First-principles data

SrPdCuP2 in I-4m2 was studied in r2SCAN, where its principal EFG component Vzz at the Sr site equals -0.78 ×10²¹ V/m², its ηQ(Sr) equals 0.00, its magnitude of e²qQ/h at the Sr site equals 5.74 MHz, its highest nuclear quadrupole resonance frequency of strontium equals 0.957 MHz, its principal EFG component Vzz at the Cu site equals 0.44 ×10²¹ V/m² and its ηQ(Cu) equals 0.00.
Within r2SCAN, Sr2Pt4Al3 in Cmce is found to have a Pt 5d orbital occupancy per atom of 9.2, a band center ε_5d − EF of occupied Pt states of -3.51 eV, an Al 3p orbital occupancy per atom of 2.3 and a band center ε_3p − EF of occupied Al states of -3.49 eV.